DFT results

Crystal; Space group; System; Theory; Calculated bandgap [eV]
γ-Ba₄O₉Ta₂; No. 176; -2.4% [11̄00] uniaxial strain; r²SCAN; 4.53